| compound | space group | case | functional | result |
|---|---|---|---|---|
| Sc5As2P2 | Cmce | - | r²SCAN | elastic stiffness constant C11 215 GPa; elastic stiffness constant C12 51.4 GPa; elastic stiffness constant C13 54.8 GPa; elastic stiffness constant C22 167 GPa; elastic stiffness constant C23 36.9 GPa; elastic stiffness constant C33 170 GPa |
| C11H9N3O2 | P21 | - | r²SCAN+rVV10 | average QTAIM charge of C 0.30 e; average QTAIM charge of H 0.21 e; average QTAIM charge of O -1.22 e; average QTAIM charge of N -0.92 e |
| AlSbSiS | P3m1 | - | r²SCAN+D3(BJ) | V/N 25 Å³ per atom |
| ZrNi2Al5 (114) | I4/mmm | NSP calculation | r²SCAN | work function 4.5 eV |